Simulation summary

* Cu12Y in I4/mmm, No. 139: r²SCAN distance to the convex hull 15 meV atom⁻¹, atomization energy per atom 3.99 eV atom⁻¹, DOS at the Fermi level 0.36 per eV per atom, bare Sommerfeld coefficient 10.9 mJ/(mol K²), D_calc 8.43 g/cm3